Computed values

## VTi2ZrN4 [P2/m, monoclinic]
PET-OMat-S (machine-learned potential) results
volume of the unit cell (Z = 1): 80.89 Å³
volume per atom: 10.11 Å³

## La3BiO [Pm-3m, cubic]
r²SCAN+rVV10 results
volume of the unit cell: 128.5 Å³
number of formula units Z: 1